First-principles data

Task: estimate the DFT (r2SCAN) result for Sc3FeCo2 (P4/mmm).
Answer: mean interband ε2 from 800 to 2500 nm 17

Q: What does DFT (r2SCAN) give for NbW6Mo (P4/mmm)?
A: The mean interband ε2 from 800 to 2500 nm is 27.

Q: What does DFT (r2SCAN) give for Ba₂Au₂Al₆Ge₃ (I4mm, no. 107)?
A: The mean interband ε2 from 800 to 2500 nm is 24.

Q: What does r2SCAN+rVV10 give for AuGa₂Te₄ (P4̄2m, no. 111)?
A: The mean interband ε2 from 800 to 2500 nm is 3.7.